Simulation summary

HSE06+D3(BJ) gives Hf3Te2 (No. 139) an average volume per atom of 22.8 Å³/atom.

r²SCAN gives CuPtPdMg (No. 47) an average volume per atom of 14.3 Å³/atom.